r2SCAN meta-GGA run on Mo1 W7 [R-3m], dilute In solute finished: indium heat of solution = 1.72 eV, heat of solution of indium at its solubility limit = 1.79 eV, lattice volume change per dissolved indium atom = 3.6 Å3